Simulation summary

At the r2SCAN+rVV10 level, LiAuIn2 (space group Fm-3m) shows a theoretical VBM–CBM gap of 0.0 eV.